DFT results

CrRu2 in Cm by r2SCAN => unit cell volume (Z = 4) 160.3 Å³
L10 MnGa in P4/mmm by LDA => unit cell volume (2 atoms) 24.61 Å³